DFT results

At the DFT-PBEsol level, rhombohedral BiAgSeTe in #166 shows a hole effective mass (harmonic mean over directions) of 0.433 m0.
According to AK13, Zn5SSe4 in I-4 has a hole effective mass (harmonic mean over directions) of 0.415 m0.
At the r2SCAN+D3(BJ) level, monoclinic C₅H₅BO₄ in #14 (+2.4% biaxial strain parallel to (001)) shows a hole effective mass (harmonic mean over directions) of 2.607 m0.
According to DFT-PBEsol, trigonal KLiZnO₂ (potassium lithium zinc oxide) in #156 has a hole effective mass (harmonic mean over directions) of 1.153 m0, a VRH shear modulus G of 44.51 GPa, an isotropic Young's modulus in the Voigt–Reuss–Hill (VRH) scheme of 111.7 GPa, an elastic stiffness coefficient c11 of 135.0 GPa and an elastic stiffness coefficient c12 of 49.28 GPa.
According to LAK, a 2D sheet of rhombohedral CdAt₂ in #166 (3L) has a hole effective mass (harmonic mean over directions) of 0.545 m0.
At the DFT-PBEsol level, tetragonal Sn₂Pb₄SiO₈ in #119 shows a hole effective mass (harmonic mean over directions) of 0.741 m0 and a maximum zone-centre vibrational frequency of the computational cell of 819.7 1/cm.
According to DFT-r2SCAN, orthorhombic ordered MgSe₀.₁₂₅Te₀.₈₇₅ in #25 (+4.5% [010] uniaxial strain) has a hole effective mass (harmonic mean over directions) of 0.487 m0, an E(ε) − E(0) of 7.425 meV per atom and a uniaxial stress (tension positive) of 1.588 GPa.
At the AM05 level, monoclinic K₂Li₂HfSe₄ (potassium lithium hafnium selenide) in #12 (remark: doubtful) shows a hole effective mass (harmonic mean over directions) of 0.527 m0.
According to vdW-DF-cx, monoclinic MgVI₄ (magnesium vanadium iodide) in #10 has a hole effective mass (harmonic mean over directions) of 2.460 m0 and a largest single-site spin moment (m_max) of 2.790 μ_B.
At the DFT-PBEsol level, cubic K₂LiGaF₆ (potassium lithium gallium fluoride) in #225 (at 5 GPa) (remark: doubtful) shows a hole effective mass (harmonic mean over directions) of 2.384 m0.
At the rVV10 level, triclinic C₆H₄F₄Br₂N₂ in #2 (remark: doubtful) shows a hole effective mass (harmonic mean over directions) of 1.654 m0.
According to rVV10, a 2D sheet of monoclinic ordered MoSe₁.₅Te₀.₅ in #12 (2L) has a hole effective mass (harmonic mean over directions) of 1.063 m0.
According to DFT-r2SCAN, trigonal InGaAlAs₃ (indium gallium aluminum arsenide) in #156 has a hole effective mass (harmonic mean over directions) of 0.136 m0.
According to DFT-r2SCAN, Mg3Cd2Zn3O8 in Cm (at 12 GPa) has a hole effective mass (harmonic mean over directions) of 1.119 m0.
At the r2SCAN+D4 level, trigonal Cd₅ZnSe₃Te₃ in #156 shows a hole effective mass (harmonic mean over directions) of 0.281 m0.
According to MVS, tetragonal Ca₂MoWO₈ (calcium molybdenum tungsten oxide) in #82 (superlattice period 1 + 1) (remark: doubtful) has a hole effective mass (harmonic mean over directions) of 2.153 m0.
At the DFT (LDA) level, Rb5NaH6 in P-62m shows a hole effective mass (harmonic mean over directions) of 1.764 m0 and a NaH–RbH mixing energy (P63/mmc endmembers as reference) of 24.9 meV per atom.
According to DFT-PBEsol, orthorhombic Ba₂TaNbO₇ (barium tantalum niobium oxide) in #38 (remark: doubtful) has a hole effective mass (harmonic mean over directions) of 1.813 m0.
At the DFT-r2SCAN level, monoclinic Li₂AgTaSeS₃ in #9 shows a hole effective mass (harmonic mean over directions) of 1.221 m0.
According to DFT-r2SCAN, tetragonal CaAl₂S₄ (calcium aluminum sulfide) in #97 has a hole effective mass (harmonic mean over directions) of 1.152 m0, a VRH shear modulus G of 25.56 GPa, an isotropic Young's modulus in the Voigt–Reuss–Hill (VRH) scheme of 64.20 GPa, an elastic stiffness coefficient c11 of 57.27 GPa and an elastic stiffness coefficient c12 of 34.12 GPa.
According to rSCAN, orthorhombic Fr₃KBr₄ (francium potassium bromide) in #65 (+3% [010] uniaxial strain) (remark: doubtful) has a hole effective mass (harmonic mean over directions) of 1.438 m0.
At the DFT-PBEsol level, ScPO4 in Cmmm shows a hole effective mass (harmonic mean over directions) of 1.913 m0, a VRH shear modulus G of 127.0 GPa, an isotropic Young's modulus in the Voigt–Reuss–Hill (VRH) scheme of 321.2 GPa, a Poisson's ratio (Voigt–Reuss–Hill average) of 0.264 and a polycrystalline longitudinal sound velocity of 9.879 km/s.
At the PBEsol+D3(BJ)-ATM+SOC level, trigonal IrSF in #156 shows a hole effective mass (harmonic mean over directions) of 0.919 m0, a VRH shear modulus G of 36.31 GPa, an isotropic Young's modulus in the Voigt–Reuss–Hill (VRH) scheme of 91.50 GPa, an elastic stiffness coefficient c11 of 209.0 GPa and an elastic stiffness coefficient c12 of 66.10 GPa.
According to DFT-PBEsol, TeO2 in Fdd2 has a hole effective mass (harmonic mean over directions) of 1.997 m0.